{"compound": "Al5 Cu1 W2", "space_group": "No. 123", "method": "PET-MAD-S 1.6 (machine-learned potential)", "unit-cell volume (Z = 1) [Å³]": 116.1}
{"compound": "La2 Mg1 Si2", "space_group": "No. 127", "method": "r²SCAN", "unit-cell volume [Å³]": 255.3, "number of formula units Z": 2, "volume per atom [Å³]": 25.53}
{"compound": "(C10H6)(C8H4N2)", "space_group": "No. 2", "method": "r2SCAN+rVV10", "unit-cell volume [Å³]": 318.9, "number of atoms in the cell": 30}
{"compound": "Co1 Eu1 Ga2", "space_group": "No. 63", "method": "r²SCAN", "unit-cell volume (16 atoms) [Å³]": 298.1}
{"compound": "Co5 Ta1", "space_group": "No. 216", "method": "r²SCAN", "unit-cell volume [Å³]": 285.8, "number of atoms in the cell": 24, "volume per atom [Å³]": 11.91}
{"compound": "MnTi4N5", "space_group": "R-3m", "method": "r²SCAN", "unit-cell volume (hexagonal axes, Z = 3) [Å³]": 290.1, "volume per atom [Å³]": 9.670}
{"compound": "Sn3Ge5", "space_group": "Pm", "method": "r2SCAN+D3(BJ)", "unit-cell volume [Å³]": 431.1, "number of formula units Z": 2, "volume per atom [Å³]": 26.94}
{"compound": "LiCu3S8", "space_group": "P-4", "method": "r²SCAN", "unit-cell volume (Z = 1) [Å³]": 240.4, "volume per atom [Å³]": 20.03}
{"compound": "Cs6Li6Sc47In37Te96", "space_group": "P-3m1", "method": "r2SCAN+rVV10", "unit-cell volume (192 atoms) [Å³]": 5848}
{"compound": "SrCaZn", "space_group": "P4/nmm", "method": "PET-OMat-S (machine-learned potential)", "unit-cell volume (Z = 2) [Å³]": 212.3}
{"compound": "Cd1 Hg3 Se6 Zn2", "space_group": "No. 8", "method": "GGA-PBEsol", "unit-cell volume [Å³]": 635.4, "number of atoms in the cell": 24}
{"compound": "Al3 As1 P2", "space_group": "No. 36", "method": "r²SCAN", "unit-cell volume [Å³]": 509.8, "number of formula units Z": 4}
{"compound": "As4 Ba1 Ge4 Sr1", "space_group": "No. 10", "method": "vdW-DF3-opt1", "unit-cell volume [Å³]": 245.4, "number of formula units Z": 1}
{"compound": "Ca3Zn2Ge4", "space_group": "C2/m", "method": "GGA-PBEsol", "unit-cell volume [Å³]": 371.2, "number of atoms in the cell": 18}
{"compound": "WAs", "space_group": "I41md", "method": "MS2", "unit-cell volume [Å³]": 126.9, "number of atoms in the cell": 8}
{"compound": "F4 Li2 Mn1", "space_group": "No. 59", "method": "r2SCAN+U", "unit-cell volume [Å³]": 171.5, "number of formula units Z": 2}
{"compound": "Sr2CoN2O8", "space_group": "C2/m", "method": "GGA-PBEsol", "remark": "doubtful", "unit-cell volume [Å³]": 327.5, "number of formula units Z": 2}
{"compound": "Co2 Ir1 Ni3 W2", "space_group": "No. 6", "method": "HSE", "remark": "doubtful: the cells may be in different spin or electronic states, so their differences needn't come from the stated change", "unit-cell volume [Å³]": 95.26, "number of atoms in the cell": 8}
{"compound": "half-Heusler ErNiSb", "space_group": "F-43m", "method": "HSE", "unit-cell volume (Z = 4) [Å³]": 247.7, "volume per atom [Å³]": 20.64}
{"compound": "Ge1 Te1 U1", "space_group": "No. 139", "method": "GGA-PBEsol", "unit-cell volume [Å³]": 278.5, "number of atoms in the cell": 12}
{"compound": "Cd1 Ga2 Nb1", "space_group": "No. 123", "method": "HSE", "unit-cell volume (Z = 1) [Å³]": 68.27}
{"compound": "3R-TaSe2", "method": "rev-vdW-DF2", "unit-cell volume (hexagonal axes, Z = 3) [Å³]": 198.1, "volume per atom [Å³]": 22.01}
{"compound": "N3 W2", "space_group": "No. 8", "method": "r²SCAN", "unit-cell volume [Å³]": 217.4, "number of formula units Z": 4, "volume per atom [Å³]": 10.87}
{"compound": "Tl2Hg3S4", "space_group": "C2/c", "method": "B3LYP", "remark": "it relaxed far from the starting structure", "unit-cell volume [Å³]": 1243, "number of formula units Z": 4}
{"compound": "durangite (NaAl(AsO4)F)", "method": "r²SCAN", "unit-cell volume [Å³]": 353.6, "number of formula units Z": 4, "volume per atom [Å³]": 11.05}
{"compound": "KNpO4", "space_group": "P4/nmm", "method": "r²SCAN", "unit-cell volume (12 atoms) [Å³]": 192.6}
{"compound": "Cd2 Mg1 Pd3 Zn2", "space_group": "No. 71", "method": "HISS", "unit-cell volume (Z = 2) [Å³]": 258.6}
{"compound": "Ni2 Si1 Zr1", "space_group": "No. 194", "method": "r²SCAN", "unit-cell volume [Å³]": 109.8, "number of formula units Z": 2}
{"compound": "Ge1 S3 Sc6 Se2", "space_group": "No. 12", "method": "GGA-PBEsol", "unit-cell volume (24 atoms) [Å³]": 442.1}
{"compound": "C3 Ti1 Zr2", "space_group": "No. 164", "method": "LDA", "unit-cell volume [Å³]": 69.16, "number of formula units Z": 1, "volume per atom [Å³]": 11.53}
{"compound": "Ge1 Nb1", "space_group": "No. 198", "method": "r²SCAN", "unit-cell volume [Å³]": 135.5, "number of atoms in the cell": 8}
{"compound": "A15 Mo3Si", "method": "mBEEF", "unit-cell volume [Å³]": 114.5, "number of formula units Z": 2}